{"compound": "NbVW", "space_group": "#164", "method": "PBEsol", "volume of the conventional unit cell [Å³]": 92.05, "number of atoms in the cell": 6, "volume per atom [Å³]": 15.34}